| formula | symmetry | method | 450 nm reflectance [%] | 550 nm reflectance [%] | 633 nm reflectance [%] | 650 nm reflectance [%] |
|---|---|---|---|---|---|---|
| Sc3AuC | I4/mcm | r²SCAN | 44 | 46 | 39 | 38 |
| hexagonal In5 La3 Rh1 | P-62m | r²SCAN | 53 | 52 | 55 | 56 |
| trigonal Co4 Ga2 Nb3 | P-3m1 | r²SCAN | 60 | 56 | 56 | 55 |
| tetragonal Ag1 In3 Pd4 Sr2 | P-4m2 | r²SCAN | 50 | 61 | 72 | 73 |
| tetragonal Al3 Ge1 La2 Pt4 | P-4m2 | r²SCAN | 50 | 50 | 57 | 59 |
| MgPd4PtSb | P4/mmm | r²SCAN | 60 | 62 | 62 | 63 |
| TaIr2Zn | Pmmm | r²SCAN | 50 | 51 | 53 | 53 |
| hexagonal Ba1 Ga6 Pd4 | P-6m2 | r²SCAN | 54 | 68 | 71 | 71 |
| monoclinic Co2 Si1 Zr2 | C2/c | r²SCAN | 49 | 57 | 60 | 60 |
| Sc3ZnC | Pm-3m | r²SCAN | 56 | 51 | 40 | 39 |
| tetragonal Hf1 Pd1 Rh1 Zn1 | I-4m2 | r²SCAN | 47 | 47 | 52 | 53 |
| orthorhombic Ir5 Rh7 | Cmmm | r²SCAN | 78 | 80 | 80 | 80 |
| tetragonal B2 Fe1 Rh5 Sc2 | P4/mbm | r²SCAN | 49 | 55 | 54 | 55 |
| orthorhombic Ti1 Zn1 | Pmma | r²SCAN | 54 | 57 | 55 | 54 |
| La6GeSb2S3 | C2/m | r2SCAN+rVV10 | 32 | 30 | 29 | 29 |
| BaCaAg2In2 | P-3m1 | r²SCAN | 51 | 63 | 59 | 59 |
| orthorhombic Ag2 F6 Y1 | Immm | r²SCAN | 10 | 6 | 5 | 4 |
| orthorhombic Cu1 Ge2 Nd1 | Cmcm | r²SCAN | 52 | 57 | 60 | 60 |
| rhombohedral Ag5 Ca2 Zn12 | R-3m | r²SCAN | 67 | 73 | 78 | 79 |
| monoclinic Au1 Ga4 La1 | P21/m | r²SCAN | 61 | 65 | 66 | 66 |
| Co2ZrIn | Fm-3m | r²SCAN | 51 | 47 | 45 | 45 |
| tetragonal B1 Ni5 Sn1 | P4/mmm | r²SCAN | 57 | 61 | 60 | 59 |
| orthorhombic Ag2 Au3 Sr3 | Cmcm | r²SCAN | 55 | 63 | 57 | 56 |
| cubic Rh4 Sm3 Sn13 | Pm-3n | r²SCAN | 62 | 59 | 58 | 59 |
| KYCuSe3 | P21/m | r2SCAN+rVV10 | 18 | 12 | 14 | 15 |
| LaAgZnAl2 | I-4m2 | r²SCAN | 56 | 54 | 50 | 49 |
| monoclinic Ag1 Se5 Y6 | C2/m | r²SCAN | 28 | 47 | 59 | 59 |
| tetragonal Co2 Zn1 | I4/mmm | r²SCAN | 55 | 68 | 67 | 65 |
| hexagonal C1 Sn1 Ta1 Ti1 | P-6m2 | r²SCAN | 48 | 43 | 47 | 48 |
| cubic Cu1 Hf2 Ir1 | Fm-3m | r²SCAN | 32 | 39 | 54 | 55 |
| BaSr3Ni | I4mm | r2SCAN+rVV10 | 54 | 60 | 59 | 58 |
| rhombohedral Cu2 Ir7 La1 Y2 | R-3m | r²SCAN | 57 | 62 | 68 | 69 |